Computed values

r2SCAN+rVV10 gives C4H4N2O3 (P21/c) a mean Bader effective charge QB of C of 1.26 e, a mean Bader effective charge QB of H of 0.33 e, a mean Bader effective charge QB of O of -1.24 e and a mean Bader effective charge QB of N of -1.34 e.
r2SCAN+rVV10 predicts that Fr2P2S6 (Immm) has a mean Bader effective charge QB of Fr of 0.84 e, a mean Bader effective charge QB of P of 1.73 e and a mean Bader effective charge QB of S of -0.86 e.
r2SCAN+rVV10 predicts that Rb2S3 (Cmc2_1) has a mean Bader effective charge QB of Rb of 0.81 e and a mean Bader effective charge QB of S of -0.54 e.
r2SCAN meta-GGA predicts that YAu4Al8Si (I4/mmm) has a mean Bader effective charge QB of Y of 1.75 e, a mean Bader effective charge QB of Au of -3.61 e, a mean Bader effective charge QB of Al of 1.84 e and a mean Bader effective charge QB of Si of -2.04 e.
r2SCAN+rVV10 predicts that C6H10O (P2_12_12_1) has a mean Bader effective charge QB of C of 0.17 e, a mean Bader effective charge QB of H of 0.02 e and a mean Bader effective charge QB of O of -1.22 e.
r2SCAN meta-GGA gives GeNb3(PO4)6 (R3) a mean Bader effective charge QB of Ge of 2.75 e, a mean Bader effective charge QB of Nb of 2.93 e, a mean Bader effective charge QB of P of 3.92 e and a mean Bader effective charge QB of O of -1.46 e.
r2SCAN meta-GGA gives YRhCu2 (I4/mmm) a mean Bader effective charge QB of Y of 1.58 e, a mean Bader effective charge QB of Rh of -0.99 e and a mean Bader effective charge QB of Cu of -0.30 e.
r2SCAN meta-GGA gives Na2TmWO4(PO4) (Ibca) a mean Bader effective charge QB of Na of 0.91 e, a mean Bader effective charge QB of Tm of 2.29 e, a mean Bader effective charge QB of W of 2.94 e, a mean Bader effective charge QB of P of 3.88 e and a mean Bader effective charge QB of O of -1.37 e.
r2SCAN meta-GGA predicts that TlScMo2O8 (P-3m1) has a mean Bader effective charge QB of Tl of 0.87 e, a mean Bader effective charge QB of Sc of 2.20 e, a mean Bader effective charge QB of Mo of 2.74 e and a mean Bader effective charge QB of O of -1.07 e.
r2SCAN+U+rVV10 predicts that SrCa2MnCl8 (P2/m) has a mean Bader effective charge QB of Sr of 1.64 e, a mean Bader effective charge QB of Ca of 1.61 e, a mean Bader effective charge QB of Mn of 1.48 e and a mean Bader effective charge QB of Cl of -0.79 e.
r2SCAN+rVV10 predicts that TlErS2 (R-3m) has a mean Bader effective charge QB of Tl of 0.62 e, a mean Bader effective charge QB of Er of 1.96 e and a mean Bader effective charge QB of S of -1.29 e.
r2SCAN+rVV10 predicts that Rb2CoCrSe4 (Fddd) has a mean Bader effective charge QB of Rb of 0.82 e, a mean Bader effective charge QB of Co of 0.65 e, a mean Bader effective charge QB of Cr of 1.13 e and a mean Bader effective charge QB of Se of -0.85 e.
r2SCAN+rVV10 gives Cs5AtBr4 (Immm) a mean Bader effective charge QB of Cs of 0.83 e, a mean Bader effective charge QB of At of -0.77 e and a mean Bader effective charge QB of Br of -0.84 e.
r2SCAN meta-GGA gives Y3Co8Ni (R-3m) a mean Bader effective charge QB of Y of 1.56 e, a mean Bader effective charge QB of Co of -0.48 e and a mean Bader effective charge QB of Ni of -0.84 e.
r2SCAN meta-GGA gives Sr2MgAu4In3 (P-4m2) a mean Bader effective charge QB of Sr of 1.45 e, a mean Bader effective charge QB of Mg of 1.48 e, a mean Bader effective charge QB of Au of -1.33 e and a mean Bader effective charge QB of In of 0.31 e.
r2SCAN meta-GGA gives Mg4IrPdIn2 (P-6m2) a mean Bader effective charge QB of Mg of 1.50 e, a mean Bader effective charge QB of Ir of -3.24 e, a mean Bader effective charge QB of Pd of -2.40 e and a mean Bader effective charge QB of In of -0.18 e.
r2SCAN meta-GGA predicts that Rh3BSb (P-1) has a mean Bader effective charge QB of Rh of -0.24 e, a mean Bader effective charge QB of B of 0.09 e and a mean Bader effective charge QB of Sb of 0.61 e.
r2SCAN+rVV10 gives BaSrPdSi (R3m) a mean Bader effective charge QB of Ba of 0.94 e, a mean Bader effective charge QB of Sr of 0.92 e, a mean Bader effective charge QB of Pd of -1.13 e and a mean Bader effective charge QB of Si of -0.73 e.
r2SCAN meta-GGA gives Cs3BiPa2O9 (P-3m1) a mean Bader effective charge QB of Cs of 0.83 e, a mean Bader effective charge QB of Bi of 2.50 e, a mean Bader effective charge QB of Pa of 2.95 e and a mean Bader effective charge QB of O of -1.21 e.
r2SCAN+U gives CuPtTaO6 (P4_2nm) a mean Bader effective charge QB of Cu of 1.41 e, a mean Bader effective charge QB of Pt of 1.83 e, a mean Bader effective charge QB of Ta of 3.04 e and a mean Bader effective charge QB of O of -1.05 e.
r2SCAN+rVV10 gives C12H12CoS (C2) a mean Bader effective charge QB of Co of 0.62 e, a mean Bader effective charge QB of C of -0.09 e, a mean Bader effective charge QB of H of 0.06 e and a mean Bader effective charge QB of S of -0.26 e.
r2SCAN meta-GGA gives HfVCu2Ge4 (P4mm) a mean Bader effective charge QB of Hf of 1.54 e, a mean Bader effective charge QB of V of 1.01 e, a mean Bader effective charge QB of Cu of -0.13 e and a mean Bader effective charge QB of Ge of -0.58 e.
r2SCAN meta-GGA predicts that V4CrRu (Cmmm) has a mean Bader effective charge QB of V of 0.48 e, a mean Bader effective charge QB of Cr of -0.23 e and a mean Bader effective charge QB of Ru of -1.69 e.
r2SCAN meta-GGA gives Ti6Pd7Al16 (Fm-3m) a mean Bader effective charge QB of Ti of 1.04 e, a mean Bader effective charge QB of Pd of -3.86 e and a mean Bader effective charge QB of Al of 1.30 e.
r2SCAN meta-GGA predicts that Hf3Rh2Au3 (P-62m) has a mean Bader effective charge QB of Hf of 1.79 e, a mean Bader effective charge QB of Rh of -1.35 e and a mean Bader effective charge QB of Au of -0.89 e.
r2SCAN meta-GGA gives YPd4Ge (Pmma) a mean Bader effective charge QB of Y of 1.80 e, a mean Bader effective charge QB of Pd of -0.53 e and a mean Bader effective charge QB of Ge of 0.30 e.
r2SCAN meta-GGA gives Sc2MnRu5B2 (P4/mbm) a mean Bader effective charge QB of Sc of 1.59 e, a mean Bader effective charge QB of Mn of 0.54 e, a mean Bader effective charge QB of Ru of -0.60 e and a mean Bader effective charge QB of B of -0.35 e.
r2SCAN meta-GGA gives RuIr5Ga6 (Immm) a mean Bader effective charge QB of Ru of -0.49 e, a mean Bader effective charge QB of Ir of -0.92 e and a mean Bader effective charge QB of Ga of 0.85 e.
r2SCAN meta-GGA gives TcOs (P-6m2) a mean Bader effective charge QB of Tc of 0.28 e and a mean Bader effective charge QB of Os of -0.28 e.
r2SCAN meta-GGA predicts that Ca2Rh4SnSb3 (P-4m2) has a mean Bader effective charge QB of Ca of 1.44 e, a mean Bader effective charge QB of Rh of -0.85 e, a mean Bader effective charge QB of Sn of 0.41 e and a mean Bader effective charge QB of Sb of 0.03 e.
r2SCAN+U gives K3Ni2O4 (P21/m) a mean Bader effective charge QB of K of 0.82 e, a mean Bader effective charge QB of Ni of 1.06 e and a mean Bader effective charge QB of O of -1.15 e.
r2SCAN+U predicts that CeAgP4O12 (P2_1/c) has a mean Bader effective charge QB of Ag of 0.76 e, a mean Bader effective charge QB of Ce of 2.37 e, a mean Bader effective charge QB of P of 3.88 e and a mean Bader effective charge QB of O of -1.55 e.